Calculated properties

1. SnGeO4 (Pmn21): rigid-ion Morse (force field) volume of the unit cell 127.7 Å³, number of atoms in the cell 12
2. Mg2Zn3S3Te2 (R3m): r²SCAN volume of the conventional unit cell (hexagonal axes) 735.0 Å³, number of atoms in the cell 30, volume per atom 24.50 Å³